{"compound": "WP₂(010) (Cmc2₁) on top of ZrS₃(001) (P2₁/m)", "method": "r2SCAN+rVV10", "minimum distance across the interface d_min [Å]": 3.31, "interface dipole (ID) [eV]": 0.05}
{"compound": "Ir₄Si₅(100) (P2₁/m) on top of MoTe₂(0001) (P6₃/mmc)", "method": "r2SCAN+rVV10", "minimum distance across the interface d_min [Å]": 2.59, "interface dipole (ID) [eV]": 0.52}
{"compound": "Im-3m Fe(111) on R-3c Al2O3(0001)", "method": "r2SCAN+rVV10", "minimum distance across the interface d_min [Å]": 2.14, "interface dipole (ID) [eV]": 1.02}
{"compound": "Bi₂Ru₂O₇(100) (Fd3̄m) on top of LuRh₂(100) (Fd3̄m)", "method": "r2SCAN+rVV10", "minimum distance across the interface d_min [Å]": 2.06}
{"compound": "P-421c Pd4Se(100) on C2/m As2Te3(001)", "method": "r2SCAN+rVV10", "minimum distance across the interface d_min [Å]": 2.39, "interface dipole (ID) [eV]": 0.46}
{"compound": "Ta₄AlC₃(0001) (P6₃/mmc) on top of GdGaO₃(110) (Pnma)", "method": "r2SCAN+rVV10", "minimum distance across the interface d_min [Å]": 2.04, "interface dipole (ID) [eV]": 2.01}
{"compound": "Ni₃Sn₄(001) (C2/m) on top of ZrS₃(001) (P2₁/m)", "method": "r2SCAN+rVV10", "minimum distance across the interface d_min [Å]": 2.23, "interface dipole (ID) [eV]": -0.55}
{"compound": "P63/mmc Zr(0001) on Pnma NiSi(111), fit 4", "method": "r2SCAN+rVV10", "minimum distance across the interface d_min [Å]": 2.49}
{"compound": "Cmcm NiB(010) on Fm-3m PbSe(100)", "method": "r2SCAN+rVV10", "minimum distance across the interface d_min [Å]": 2.53, "interface dipole (ID) [eV]": 0.95}
{"compound": "R-3m PtCoO2(01-12) on F-43m BAs(110)", "method": "r2SCAN+rVV10", "minimum distance across the interface d_min [Å]": 1.47, "interface dipole (ID) [eV]": 0.379}